Calculated properties

NpTlNaF6 (space group #163) by r2SCAN+U → calculated smallest valence-to-conduction band separation at the same k-point 2.92 eV, calculated E_g (with SOC) 2.70 eV